DFT results

C10H6F4I2N2S [P-1]; r2SCAN+rVV10; hole mass along an axis tilted 17° from [11−1] 3.3 mₑ; hole mass along an axis tilted 23° from [1−1−1] 7.5 mₑ; hole mass along an axis tilted 18° from [111] 8.4 mₑ
PdPt14Zn [Amm2]; r²SCAN; Pd-4d N(E_F) per eV per Pd atom 1.36; Pt-5d N(E_F) per eV per Pt atom 1.57; Zn-3d N(E_F) per eV per Zn atom 0.012
spinel Rh2MnO4, 600 K; r2SCAN+U; cubic-to-harmonic force ratio in percent at classical thermal displacements 21; percent of heat-carrying phonon scattering due to four-phonon processes 11; percentage contribution of tunneling to thermal conductivity 2
SnMgPb2S4 [R-3m, no. 166]; r²SCAN; V/N 23.9 Å³/atom
TaMgTeO6 [P-31c, no. 163]; r²SCAN; nearest-neighbour Ta–O distance 2.00 Å; nearest-neighbour Te–O distance 2.04 Å; nearest-neighbour Mg–O distance 2.19 Å
VInRb2Br6 [I4/m, no. 87]; r2SCAN+U+rVV10; nearest-neighbour V–Br distance 2.63 Å; nearest-neighbour In–Br distance 2.85 Å; nearest-neighbour Rb–Br distance 3.44 Å
BiSr2RbO5 [Immm, no. 71]; HSE; calculated minimum direct band gap 2.971 eV
ordered In1.5Ga0.5O3 [Cmc21, no. 36]; r2SCAN shifted to the HSE06 gap; calculated absorption edge offset above E_g 0.84 eV; direct-transition absorption onset at α = 10 × 10⁴ cm⁻¹ 3.89 eV; α at 589 nm (direct transitions only) 0.00 per μm; photovoltaic efficiency limit of a 0.5 μm film from direct optical transitions 5.3 %